TiTaMo6 in P4/mmm, #123 by EAM (force field) -> unit cell volume 128.3 Å³, number of atoms in the cell 8, volume per atom 16.04 Å³
Rb5KO2Te in P4/mmm, #123 by mBEEF -> cell volume 355.2 Å³, number of formula units Z 1, volume per atom 39.47 Å³
La2ZnCd2Ga2 in Cm, #8 by DFT-PBEsol -> unit cell volume (14 atoms) 318.2 Å³
Ca3Ta2O3Te4 in P6_3, #173 by DFT (r2SCAN) -> volume of the unit cell 557.8 Å³, number of formula units Z 2
lead sesquioxide (Pb2O3) in P2_1/c, #14 by r²SCAN+rVV10 -> unit cell volume 306.7 Å³, number of formula units Z 4
MgY3N in Pm-3m, #221 by hybrid DFT (HSE06) -> unit cell volume (Z = 1) 116.2 Å³, volume per atom 23.25 Å³
MgBeHg4S6 in Cm, #8 by DFT (LDA) -> unit cell volume 526.8 Å³, number of atoms in the cell 24
Ir2P in Fm-3m by DFT (r2SCAN) -> volume of the conventional unit cell 170.8 Å³, number of formula units Z 4
Ta2CrMoP4 in P3m1, #156 by PET-OMat-S (machine-learned potential) -> unit cell volume 117.6 Å³, number of formula units Z 1
Sc3BiSb2 in C2/c, #15 by r²SCAN+rVV10 -> unit cell volume 616.6 Å³, number of formula units Z 4
CoFe in Pmm2, #25 by MACE-MPA-0 (machine-learned potential) -> cell volume (Z = 4) 92.78 Å³, volume per atom 11.60 Å³
rock-salt niobium monocarbide in Fm-3m, #225 by DFT-PBEsol -> unit cell volume 88.10 Å³, number of atoms in the cell 8
Cs6Ge2O7 in P2_1/c, #14 by DFT (r2SCAN) -> volume of the conventional unit cell (Z = 2) 700.5 Å³, volume per atom 23.35 Å³
orthorhombic lanthanum gallate in Pnma, #62 by DFT (r2SCAN) -> conventional cell volume (Z = 4) 236.5 Å³, volume per atom 11.82 Å³
orthorhombic lutetium chromite by hybrid DFT (HSE06) -> cell volume (20 atoms) 212.4 Å³
MgSiN in P-3m1 by DFT (r2SCAN) -> unit cell volume (6 atoms) 81.00 Å³
rubidium lead triiodide (RbPbI3) in Pnma, #62 by DFT-PBEsol -> cell volume V (20 atoms) 838.9 Å³
NbPd5Zn in P4/mmm, #123 by DFT-PBEsol -> unit cell volume (Z = 1) 107.4 Å³, volume per atom 15.35 Å³
Na3Cr3GeO8 in R-3m, #166 by r²SCAN+U -> cell volume (hexagonal axes, Z = 3) 485.5 Å³
Sr2Zn3Al in Cm, #8 by hybrid DFT (HSE06) -> unit-cell volume (Z = 2) 298.5 Å³, volume per atom 24.88 Å³
Rh2Cu3 in R-3m, #166 by OFR2 -> unit cell volume (hexagonal axes, 15 atoms) 186.4 Å³
SnGe5Te3 in P3m1, #156 by r²SCAN+rVV10 -> unit cell volume 247.6 Å³, number of formula units Z 1
Be35MnSe36 in Cm, #8 by DFT (r2SCAN) -> unit cell volume (Z = 2) 2599 Å³
AuGaO2 in P63/mmc by DFT (r2SCAN) -> volume of the unit cell 96.64 Å³, number of atoms in the cell 8
Sr3Zr2SnO9 in P4/mmm by rigid-ion Morse (force field) -> cell volume V (15 atoms) 211.5 Å³, volume per atom 14.10 Å³
In17Mo3SbO36 in P1, #1 by hybrid DFT (HSE06) -> unit cell volume (57 atoms) 706.8 Å³
Zn2SnSiAs4 in Ama2, #40 by SevenNet-0 (machine-learned potential) -> unit cell volume 783.9 Å³, number of formula units Z 4, volume per atom 24.50 Å³
Ca6N3I2Cl in P-3m1, #164 by DFT (r2SCAN) -> unit cell volume 257.8 Å³, number of formula units Z 1
calcium orthostannate (Ca2SnO4) in I4/mmm, #139 by rigid-ion Morse (force field) -> unit-cell volume 191.8 Å³, number of formula units Z 2
Zr3Te4 in R3m, #160 by r²SCAN+rVV10 -> cell volume (hexagonal axes, 21 atoms) 566.4 Å³
Cr2Mn4Al3 in P-3m1, #164 by DFT-PBEsol -> unit cell volume 103.4 Å³, number of formula units Z 1, volume per atom 11.49 Å³
Fe4PtPd2Ni3 in P4mm, #99 by DFT (r2SCAN) -> unit cell volume (10 atoms) 126.2 Å³, volume per atom 12.62 Å³